Calculated properties

- MgYAu4 (space group F-43m): HSE12s unit cell volume (24 atoms) 483.7 Å³